Simulation summary

Compound  Space group  System  Theory  Remark  Result
AuBa2O3  #71  -  DFT (LDA)  -  lowest optical phonon at the zone centre (negative if imaginary) 91.22 cm⁻¹
LaZn2GaAl  Imm2  -  DFT-r2SCAN  -  shear modulus 53.0 GPa; Young's modulus 130 GPa; Poisson ratio 0.23; density 6.20 g/cm³; hydrostatic bulk modulus 80.1 GPa; universal anisotropy index 0.51
Ga4Ru5Mo  #123  -  DFT-r2SCAN  metallic, and in good metals electrons carry most of the heat  bulk over shear modulus 2.49; longitudinal sound speed 5.85 km/s; transverse sound speed 2.99 km/s; mean sound speed 3.35 km/s; Debye temperature 417 K; minimum lattice thermal conductivity 1.1 W/(m K)
rock-salt SnTe  Fm-3m  holes  HSE06 with spin–orbit coupling  -  Seebeck coefficient at 900 K (doping 1e+18 per cm³) 70 μV/K; Seebeck coefficient at 900 K (doping 1e+19 per cm³) 130 μV/K; Seebeck coefficient at 900 K (doping 1e+20 per cm³) 188 μV/K
HfTiO4  P2/c  holes  r2SCAN with spin–orbit coupling  -  Seebeck coefficient at 300 K (doping 1e+18 per cm³) 665 μV/K; Seebeck coefficient at 300 K (doping 1e+19 per cm³) 468 μV/K; Seebeck coefficient at 300 K (doping 1e+20 per cm³) 276 μV/K; Seebeck coefficient at 300 K (doping 1e+21 per cm³) 118 μV/K
CeTm3S6  P21/m  -  DFT-r2SCAN  -  bulk over shear modulus 2.11; longitudinal sound speed 4.61 km/s; transverse sound speed 2.48 km/s; mean sound speed 2.77 km/s; Debye temperature 290 K; minimum lattice thermal conductivity 0.66 W/(m K)
Li2PbVCl6  R3  -  r2SCAN+U  -  distance to the next valence band of its spin 0.00 eV
RuV3  #63  -  PET-OMAD-S (machine-learned potential)  -  formation energy -0.29 eV/atom
Cu2ZnGeS4  I-4  temperature: 300  Boltzmann equation in PET-MAD, on a structure that the potential relaxed and DFT didn't  -  share of the lattice thermal conductivity that is tunnelling between modes at 300 K by the Boltzmann equation in a learned potential 2.40 %; share of the heat-carrying phonons' scattering that is by four-phonon collisions at 300 K by the Boltzmann equation in a learned potential 13.9 %; free path beyond which half of the heat is carried at 300 K by the Boltzmann equation in a learned potential 140.8 nm; lattice thermal conductivity along a at 300 K by the Boltzmann equation in a learned potential 6.44 W/(m K); lattice thermal conductivity along b at 300 K by the Boltzmann equation in a learned potential 6.44 W/(m K); lattice thermal conductivity along c at 300 K by the Boltzmann equation in a learned potential 6.46 W/(m K)
GaPt5Mg6  #71  -  DFT-r2SCAN  -  plasma frequency 5.74 eV; rms Fermi velocity 8.60 ×10⁵ m/s; resistivity times mean free path 14.2 ×10⁻¹⁶ Ω m²; lowest plasma frequency 4.66 eV; highest plasma frequency 6.96 eV; resistivity times mean free path along best axis 10.0 ×10⁻¹⁶ Ω m²
zinc blende gallium(III) phosphide  #216  Si_{Ga}–Zn_{Ga}  DFT-HSE06  -  binding energy (positive if they attract) (Si_Ga(+1) + Zn_Ga(-1) → Si_Ga–Zn_Ga(0)) 0.37 eV
51R-silicon carbide  -  -  DFT-r2SCAN  -  largest Pockels coefficient 0.31 pm/V; largest n3r 5.27 pm/V; largest n3r over the permittivity along the field 0.53 pm/V